NbTi3Si4 (space group Pmmm) | PET-MAD-S 1.6 (machine-learned potential) | cell volume (Z = 1) 118.6 Å³ | volume per atom 14.82 Å³
Cs₂KSbCl₆ (space group Fm3̄m) | r²SCAN+rVV10 | unit cell volume (40 atoms) 1368 Å³ | volume per atom 34.21 Å³
Ba3Pt2Sn4 (space group C2/m) | r²SCAN | volume of the unit cell 579.1 Å³ | number of atoms in the cell 18
Ti₄GeN₃ (space group P6₃/mmc) | r²SCAN+rVV10 | unit-cell volume 176.3 Å³ | number of formula units Z 2
ZrSc₂Pt₃Hg₃ (space group Amm2) | r²SCAN | volume of the conventional unit cell 346.5 Å³ | number of atoms in the cell 18
double hexagonal close-packed Ce (space group P63/mmc) | r²SCAN | unit cell volume 103.3 Å³ | number of atoms in the cell 4
CsSbS₂ (space group P2₁/c) | r²SCAN+D4 | cell volume V 525.4 Å³ | number of atoms in the cell 16
V₃Ni₄As₄ (space group Pm) | r²SCAN | conventional cell volume (Z = 1) 153.9 Å³
PbTe₂ (space group I4/mcm) | MACE-MPA-0 (machine-learned potential) | volume of the unit cell 414.6 Å³ | number of atoms in the cell 12 | volume per atom 34.55 Å³
schafarzikite-type NiSb₂O₄ | r²SCAN+U+rVV10 | unit cell volume 415.0 Å³ | number of formula units Z 4
Ca₂LaPO₆ (space group P2₁/c) | MACE-MPA-0 (machine-learned potential) | conventional cell volume (20 atoms) 251.5 Å³
zinc-blende MnSe (space group F4̄3m) | r²SCAN | cell volume 207.7 Å³ | number of atoms in the cell 8
ScTaCo4Ga2 (space group P-6m2) | GGA-PBEsol | unit cell volume (Z = 1) 106.9 Å³
P₂S₃ (space group C2/m) | PBE+D3(BJ) | unit cell volume (20 atoms) 373.4 Å³ | volume per atom 18.67 Å³
SrCaNb₂O₆ (space group P4/mmm) | SevenNet-0 (machine-learned potential) | unit-cell volume 134.7 Å³ | number of formula units Z 1
BiTa₈V₇O₄₀ (space group Cm) | r²SCANh | cell volume V (Z = 2) 1837 Å³
Mg₂ZrIn₅ (space group I4/mmm) | r²SCAN | cell volume V 369.1 Å³ | number of atoms in the cell 16
CaAu₂O₄ (space group I4₁/amd) | r²SCAN+U | unit cell volume (28 atoms) 472.9 Å³ | volume per atom 16.89 Å³
CdZnSSe (space group P6₃mc) | PET-OMAD-S+D3(BJ) (machine-learned potential) | volume of the conventional unit cell (8 atoms) 182.4 Å³
cinnabar (HgS) | PET-OMat-S+D3(BJ) (machine-learned potential) | volume of the conventional unit cell (6 atoms) 142.1 Å³
TiTe₃ (space group P2₁/m) | rev-vdW-DF2 | conventional cell volume 231.3 Å³ | number of formula units Z 2
CdAg3 (space group Pnma) | PET-OMAD-S (machine-learned potential) | unit-cell volume 277.6 Å³ | number of formula units Z 4 | volume per atom 17.35 Å³
BaScAl (space group I4/mmm) | r²SCAN | unit-cell volume 395.7 Å³ | number of atoms in the cell 12 | volume per atom 32.98 Å³
NaAg3Br3I (space group P4/mmm) | HSE | volume of the conventional unit cell 212.4 Å³ | number of formula units Z 1